DFT results

When GaPd [Pm-3m] is calculated with PET-OMAD-S (machine-learned potential), the cell volume (Z = 1) is 28.72 Å³ and the volume per atom is 14.36 Å³. We ran LDA on ZnCs2Cl2F3 [Cmmm] and found that its cell volume (16 atoms) is 328.7 Å³ and its volume per atom is 20.54 Å³. When Ti2Mo3Si3 [Cmcm] is calculated with r2SCAN+rVV10, the cell volume is 471.4 Å³ and the number of atoms in the cell is 32. When Ag2HgGeTe4 [I-42m] is calculated with N12, the cell volume (Z = 2) is 509.6 Å³. When Pt6MnTa [P4/mmm] is calculated with r²SCAN, the cell volume (8 atoms) is 122.7 Å³. When WTaSi2 [R-3m] is calculated with PBE, the cell volume (hexagonal axes, 12 atoms) is 197.5 Å³ and the volume per atom is 16.46 Å³. When Sn2Na3ClF6 [R-3c] is calculated with r2SCAN0, the cell volume (hexagonal axes, Z = 6) is 1207 Å³. We ran r2SCAN+rVV10 on AuLaSrTe3 [Pnma] and found that its cell volume (24 atoms) is 751.4 Å³. We ran r²SCAN on MoCu4O5 [P21] and found that its cell volume is 262.2 Å³ and its number of atoms in the cell is 20. When SnZrBa2O6 [Fm-3m] is calculated with PBEsol, the cell volume (Z = 4) is 576.3 Å³. When GaMo2Ti [Ama2] is calculated with r²SCAN, the cell volume is 244.3 Å³, the number of atoms in the cell is 16 and the volume per atom is 15.27 Å³. When FeSrLiAs2 [Cccm] is calculated with r²SCAN, the cell volume is 417.4 Å³ and the number of atoms in the cell is 20. When BaLa2ZnO5 [I4/mcm] is calculated with HSE06+D3, the cell volume (36 atoms) is 531.7 Å³. When HfTe [I41md] is calculated with r²SCAN, the cell volume is 188.0 Å³ and the number of formula units Z is 4. When H3InO3 [P21/c] is calculated with PET-OMat-S+D3(BJ) (machine-learned potential), the cell volume (28 atoms) is 266.6 Å³. We ran r²SCAN on ScLiCs2Cl6 [R-3m] and found that its cell volume (hexagonal axes) is 1669 Å³, its number of atoms in the cell is 60 and its volume per atom is 27.82 Å³.